Computed values

Within DFT (PBE), BaRh2 (Fd-3m) is found to have a magnetic moment of 0.00 μB/formula unit.